At the the RPA on the volume (on r²SCAN's orbitals) level, Os₂ThB₂ (Fddd, no. 70) shows an equilibrium volume V0 within the random phase approximation (RPA) of 15.08 Å^3/atom.